DFT results

LuCu6N8 [Fm-3m] by r2SCAN => density 5.874 g/cm3, average nearest-neighbour interatomic distance 1.915 Å, unit cell dimension a 9.109 Å, average nearest-neighbor distance at the 3-coordinate N site 1.886 Å
CaAlSiH [P3m1] by r2SCAN => density 2.29 g/cm3, ΔE vs. competing phases 5 meV per atom, cohesive energy per atom 3.64 eV per atom
Sc2SnO5 [Cmcm] by r2SCAN => density 4.48 g/cm3, ΔE vs. competing phases 38 meV per atom, cohesive energy per atom 6.26 eV per atom
BaDyCuTe3 [Cmcm] by r2SCAN+rVV10 => density 6.69 g/cm3, ΔE vs. competing phases -35 meV per atom
CuMoO3 [P21/m] by r2SCAN => density 5.16 g/cm3, ΔE vs. competing phases 42 meV per atom, cohesive energy per atom 5.23 eV per atom, DOS at EF 0.14 per eV per atom
amorphous Si32.9Mg3.3O53.7N10.2 by a learned potential => density 2.441 g/cm3, total atomic number density 73.371 atoms/nm³, average cation coordination 4.045
NaLa2TaS4O2 [P1] by r2SCAN => density 4.959 g/cm3, average nearest-neighbour interatomic distance 2.293 Å, unit cell dimension a 5.984 Å, cell parameter along the b axis 6.597 Å, c 6.696 Å, average O nearest-neighbor distance 1.949 Å
Au3InO6 [C2/m] by r2SCAN => density 9.73 g/cm3, ΔE vs. competing phases -32 meV per atom, cohesive energy per atom 3.57 eV per atom
NaMgBO3 [C2/c] by r2SCAN+rVV10 => density 3.00 g/cm3, ΔE vs. competing phases -6 meV per atom, cohesive energy per atom 5.62 eV per atom
Ta2AuB [Cmcm] by r2SCAN => density 16.49 g/cm3, ΔE vs. competing phases 75 meV per atom, cohesive energy per atom 6.82 eV per atom, DOS at EF 0.48 per eV per atom
Co4Ru3 [I4/mmm] by r2SCAN => density 10.52 g/cm3, ΔE vs. competing phases 235 meV per atom, cohesive energy per atom 5.16 eV per atom, DOS at EF 1.11 per eV per atom
Li3MgRu4Zn4 [Cm] by r2SCAN => density 7.297 g/cm3, average nearest-neighbour interatomic distance 2.492 Å, unit cell dimension a 4.985 Å, cell parameter along the b axis 8.647 Å, c 7.506 Å, β (conventional cell) 90.22 °